First-principles data

compound  symmetry  method  mean Bader basin volume (La) [Å³]  mean Bader basin volume (Ir) [Å³]  mean Bader basin volume (Cu) [Å³]
LaIrCu4  Cmmm  r²SCAN  20.0  21.7  13.0